First-principles data

formula; symmetry; case; functional; result
EuCuScS3; Cmcm; 151Eu Mössbauer spectrum; DFT-r2SCAN; "Eu isomer shift δ (vs. EuF3) -12.2 mm/s; Eu Mössbauer quadrupole coupling constant e²qQ 4.67 mm/s; electric field gradient Vzz at Eu 3.72 ×10²¹ V/m²; η of the EFG at Eu 0.69"
Sr2EuSbO6; P21/c; 151Eu Mössbauer spectrum; DFT-r2SCAN; Eu isomer shift δ (vs. EuF3) 2.6 mm/s
LaEuI4; C2/c; 151Eu Mössbauer spectrum; r2SCAN+rVV10; "Eu isomer shift δ (vs. EuF3) -14.5 mm/s; Eu Mössbauer quadrupole coupling constant e²qQ -4.98 mm/s; electric field gradient Vzz at Eu -3.96 ×10²¹ V/m²; η of the EFG at Eu 0.51"
EuAu2Al2; P4/nmm; Mössbauer hyperfine parameters of 151Eu; DFT-r2SCAN; "Eu isomer shift δ (vs. EuF3) -9.0 mm/s; Eu Mössbauer quadrupole coupling constant e²qQ 7.02 mm/s; electric field gradient Vzz at Eu 5.58 ×10²¹ V/m²; η of the EFG at Eu 0.01"